Simulation summary

Crystal  Space group  Theory  Electron-phonon coupling λ with 0.1 electrons per atom in r2SCAN  Logarithmic mean energy of the phonons that couple with 0.1 electrons per atom in r2SCAN [meV]  Superconducting temperature by anisotropic theory with 0.1 electrons per atom in r2SCAN [K]  Superconducting temperature with 0.1 electrons per atom in r2SCAN [K]
In3GaSb4  P-43m  r²SCAN  0.73  5.3  2.2  2.1